Simulation summary

LAK gives nine-layer rhombohedral barium ruthenium trioxide a unit-cell volume (hexagonal axes) of 648.5 Å³ and a number of atoms in the cell of 45.

PET-OMat-S (machine-learned potential) gives Sb₂MnFeO₆ (space group R3, rhombohedral) (remark: not the ground state) a unit-cell volume (hexagonal axes) of 407.0 Å³ and a number of formula units Z of 3.

MACE-MPA-0 (machine-learned potential) gives Hf₂CP (space group R3̄m, rhombohedral) a unit-cell volume (hexagonal axes) of 180.3 Å³ and a number of atoms in the cell of 12.

PET-OMat-S (machine-learned potential) predicts that body-centered cubic lanthanum metal has a unit-cell volume of 77.06 Å³ and a number of atoms in the cell of 2.

DFT (r2SCAN) predicts that Fe₂HfSi (space group Fm3̄m, cubic) has a unit-cell volume of 200.6 Å³ and a number of atoms in the cell of 16.

DFT-PBEsol predicts that RbK2H2F (space group I4/mmm) has a unit-cell volume (12 atoms) of 262.8 Å³.

DFT (r2SCAN) gives Y₃Si₅N₉O (space group Pbcm, orthorhombic) a unit-cell volume of 856.6 Å³, a number of formula units Z of 4 and a volume per atom of 11.90 Å³.

EAM (force field) gives Fe₂PtPd (space group Pmmm, orthorhombic) a unit-cell volume of 52.02 Å³, a number of formula units Z of 1 and a volume per atom of 13.00 Å³.

DFT-PBEsol gives Nb₅Pd₄P₄ (space group I4/m, tetragonal) a unit-cell volume (26 atoms) of 381.9 Å³.

DFT (r2SCAN) predicts that Nb₅Ni (space group P4/mmm, tetragonal) has a unit-cell volume of 100.6 Å³, a number of formula units Z of 1 and a volume per atom of 16.77 Å³.

r2SCAN+rVV10 gives Li3IBr2 (space group Imm2) a unit-cell volume (Z = 2) of 321.8 Å³.

DFT (r2SCAN) gives La₄Y₄SnGe₃O₂ (space group Amm2, orthorhombic) a unit-cell volume of 701.5 Å³ and a number of formula units Z of 2.

PET-OMat-S+D3(BJ) (machine-learned potential) predicts that BaSrTi2O6 (space group R3m) has a unit-cell volume (hexagonal axes, 30 atoms) of 377.5 Å³ and a volume per atom of 12.58 Å³.

DFT (r2SCAN) predicts that La2ScAg3 (space group P4/mmm) has a unit-cell volume of 148.9 Å³ and a number of formula units Z of 1.

DFT (r2SCAN) gives Ta2AlC MAX phase (space group P63/mmc) a unit-cell volume of 114.1 Å³ and a number of formula units Z of 2.

DFT-PBEsol predicts that TlIrS2 (space group R-3m) has a unit-cell volume (hexagonal axes) of 238.1 Å³, a number of atoms in the cell of 12 and a volume per atom of 19.84 Å³.

r2SCAN+U predicts that Rb₂NaPuBr₅ (space group Cmc2₁, orthorhombic) has a unit-cell volume of 1291 Å³, a number of atoms in the cell of 36 and a volume per atom of 35.85 Å³.

PBE+D3(BJ) gives ZnGeN2 (space group R3m) a unit-cell volume (hexagonal axes, 12 atoms) of 140.3 Å³ and a volume per atom of 11.69 Å³.

DFT-PBE predicts that antifluorite Li2Se (space group Fm-3m) has a unit-cell volume of 218.4 Å³ and a number of formula units Z of 4.

DFT (r2SCAN) gives YHf₂N₃ (space group P3̄m1, trigonal) a unit-cell volume (Z = 1) of 74.34 Å³.

DFT (r2SCAN) predicts that TlAsTeO₆ (space group P312, trigonal) has a unit-cell volume of 139.4 Å³ and a number of atoms in the cell of 9.

EAM (force field) gives Ag₂Al (space group C2/c, monoclinic) a unit-cell volume (12 atoms) of 203.8 Å³ and a volume per atom of 16.98 Å³.

SevenNet-0 (machine-learned potential) predicts that wurtzite indium(III) arsenide (space group P6₃mc, hexagonal) has a unit-cell volume of 118.5 Å³ and a number of atoms in the cell of 4.

MACE-MPA-0+D3(BJ) (machine-learned potential) gives CdHgSe2 (space group P3m1) a unit-cell volume of 117.3 Å³ and a number of formula units Z of 1.